| formula | space group | theory | magnetic moment [μB/formula unit] |
|---|---|---|---|
| Sc₈MgIr₂ | C2/m, #12 | r2SCAN | 0.00 |